Simulation summary

With r2SCAN+rVV10, we obtain for the (01-1) surface of AgBSe2 in P-1, triclinic (Se-terminated, with B and Ag beneath) a computed band gap at the surface of 1.12 eV.

With r2SCAN, we obtain for the (010) surface of aluminium selenide in Cc, monoclinic (AlSe3-terminated, with Al beneath) a computed band gap at the surface of 2.30 eV.

With r2SCAN, we obtain for the (110) surface of Cd2ZnO3 in Imm2 (ending in half a plane of O over Cd) a computed band gap at the surface of 0.23 eV.

Calculations on the (11-23) surface of SrCa8Sb6 in R-3, rhombohedral (terminated by 3 Ca, with 3 Sb beneath) with r2SCAN+rVV10 yield a computed band gap at the surface of 1.30 eV.

With r2SCAN, we obtain for the (001) surface of Ba3Ge2B6O16 in P-1, triclinic (O-terminated, with Ge, O, O and O beneath) a computed band gap at the surface of 2.75 eV.